DFT results

At the r²SCAN+rVV10 level, tetragonal LaAuBi2 (I4/mmm, no. 139) shows an EFG tensor eigenvalue Vzz for La of -0.68 ×10²¹ V/m², a quadrupole asymmetry parameter for lanthanum of 0.00, a modulus of the lanthanum nuclear quadrupole coupling e²Qq/h of 3.41 MHz and a highest NQR transition frequency for La of 0.730 MHz.